Simulation summary

Formula; System; Functional; Result
layered perovskite Rb2MgF4; NM calculation; r2SCAN+U+rVV10; calculated density 4.06 g/cm^3
amorphous Si58Ta32Mg10 oxide; -; a learned potential; "mass density (ρ) 3.932 g/cm^3; number density 66.081 atoms/nm³; average cation CN 4.480"